DFT results

| compound | space group | functional | result |
|---|---|---|---|
| Al1 Fe1 O6 Sr2 | P4/mmm | r²SCAN+U | mean on site force constant (Sr) 109 N/m; mean on site force constant (Fe) 326 N/m; mean on site force constant (Al) 198 N/m; mean on site force constant (O) 153 N/m |
| B6 Cd1 O18 Sr6 Zr1 | R-3 | r²SCAN | mean on site force constant (Sr) 111 N/m; mean on site force constant (Cd) 126 N/m; mean on site force constant (Zr) 419 N/m; mean on site force constant (B) 612 N/m; mean on site force constant (O) 298 N/m |
| thoreaulite (SnTa2O6) | - | r²SCAN | mean on site force constant (Sn) 139 N/m; mean on site force constant (Ta) 508 N/m; mean on site force constant (O) 222 N/m |
| Ca1 Mn1 O6 Sb1 | P-31c | r²SCAN+U | mean on site force constant (Ca) 93 N/m; mean on site force constant (Mn) 333 N/m; mean on site force constant (Sb) 376 N/m; mean on site force constant (O) 200 N/m |
| Cs1 K1 Li12 Na2 O16 Si4 | I4/m | r²SCAN | mean on site force constant (Cs) 66 N/m; mean on site force constant (K) 66 N/m; mean on site force constant (Na) 51 N/m; mean on site force constant (Li) 80 N/m; mean on site force constant (Si) 745 N/m; mean on site force constant (O) 263 N/m |
| WNiP2 | P63/mmc | r²SCAN | mean on site force constant (W) 317 N/m; mean on site force constant (Ni) 133 N/m; mean on site force constant (P) 231 N/m |
| Na3Tl3CaI8 | R-3m | r²SCAN+rVV10 | mean on site force constant (Na) 23 N/m; mean on site force constant (Tl) 25 N/m; mean on site force constant (Ca) 62 N/m; mean on site force constant (I) 34 N/m |
| Mg2 Se1 Te1 | R3m | r²SCAN+rVV10 | mean on site force constant (Mg) 88 N/m; mean on site force constant (Te) 106 N/m; mean on site force constant (Se) 98 N/m |
| Mg1 O8 Zn7 | P3m1 | r²SCAN | mean on site force constant (Mg) 215 N/m; mean on site force constant (Zn) 177 N/m; mean on site force constant (O) 205 N/m |
| Cr1 O6 Pd1 Sn1 | P4_2nm | r²SCAN | mean on site force constant (Pd) 568 N/m; mean on site force constant (Cr) 346 N/m; mean on site force constant (Sn) 401 N/m; mean on site force constant (O) 241 N/m |
| TaOI2 | C2/m | r²SCAN+rVV10 | mean on site force constant (Ta) 302 N/m; mean on site force constant (O) 199 N/m; mean on site force constant (I) 95 N/m |
| full-Heusler Ni2TiIn | - | r²SCAN | mean on site force constant (Ni) 78 N/m; mean on site force constant (Ti) 131 N/m; mean on site force constant (In) 179 N/m |
| Cu1 S2 Tm1 | Pnma | r²SCAN | mean on site force constant (Tm) 137 N/m; mean on site force constant (Cu) 50 N/m; mean on site force constant (S) 129 N/m |
| TmCuSi | P63/mmc | r²SCAN | mean on site force constant (Tm) 105 N/m; mean on site force constant (Cu) 107 N/m; mean on site force constant (Si) 143 N/m |
| Ba2Zr6BCl17 | I4/m | r²SCAN+rVV10 | mean on site force constant (Ba) 44 N/m; mean on site force constant (Zr) 258 N/m; mean on site force constant (B) 256 N/m; mean on site force constant (Cl) 83 N/m |
| Cu2 O4 Zn1 | I4_1/amd | r²SCAN | mean on site force constant (Cu) 429 N/m; mean on site force constant (Zn) 157 N/m; mean on site force constant (O) 237 N/m |
| O3 Rb1 | P2_1/c | r²SCAN | mean on site force constant (Rb) 36 N/m; mean on site force constant (O) 260 N/m |
| Ca2 Mo1 O6 Ta1 | P2_1/c | r²SCAN+U | mean on site force constant (Ca) 119 N/m; mean on site force constant (Ta) 499 N/m; mean on site force constant (Mo) 376 N/m; mean on site force constant (O) 202 N/m |
| BaCu13 | Fm-3c | r²SCAN | mean on site force constant (Ba) 81 N/m; mean on site force constant (Cu) 105 N/m |
| Cu3 La1 O4 | Pm-3n | r²SCAN | mean on site force constant (La) 193 N/m; mean on site force constant (Cu) 139 N/m; mean on site force constant (O) 125 N/m |
| Mn1 O6 Pd1 Sr2 | R-3 | r²SCAN+U | mean on site force constant (Sr) 128 N/m; mean on site force constant (Mn) 277 N/m; mean on site force constant (Pd) 443 N/m; mean on site force constant (O) 156 N/m |
| NaClO2·3H2O | P-1 | r²SCAN+rVV10 | mean on site force constant (Na) 65 N/m; mean on site force constant (H) 264 N/m; mean on site force constant (Cl) 352 N/m; mean on site force constant (O) 408 N/m |
| Cr2 Ga1 K1 O8 | C2/m | r²SCAN | mean on site force constant (K) 31 N/m; mean on site force constant (Ga) 249 N/m; mean on site force constant (Cr) 1009 N/m; mean on site force constant (O) 281 N/m |
| C49 HfGe2 | - | r²SCAN | mean on site force constant (Hf) 170 N/m; mean on site force constant (Ge) 135 N/m |
| Sr3MgGeN4 | Pnna | r²SCAN | mean on site force constant (Sr) 107 N/m; mean on site force constant (Mg) 193 N/m; mean on site force constant (Ge) 383 N/m; mean on site force constant (N) 173 N/m |
| Cu1 In1 Se4 Si1 | I-4 | r²SCAN+rVV10 | mean on site force constant (Cu) 65 N/m; mean on site force constant (In) 139 N/m; mean on site force constant (Si) 237 N/m; mean on site force constant (Se) 140 N/m |
| Ba2CaBi2 | Cmc21 | r²SCAN+rVV10 | mean on site force constant (Ba) 46 N/m; mean on site force constant (Ca) 68 N/m; mean on site force constant (Bi) 61 N/m |
| Ga1 Ge1 Li1 O4 | R-3 | r²SCAN | mean on site force constant (Li) 84 N/m; mean on site force constant (Ga) 392 N/m; mean on site force constant (Ge) 580 N/m; mean on site force constant (O) 280 N/m |
| Ga3 N5 Sr3 | P-1 | r²SCAN | mean on site force constant (Sr) 113 N/m; mean on site force constant (Ga) 267 N/m; mean on site force constant (N) 191 N/m |